Calculations on the (110) Li2ZnGeTe4 surface (I-4) with DFT-r2SCAN yield a ΔE_ads of undissociated H2 at the r²SCAN level of -0.14 eV.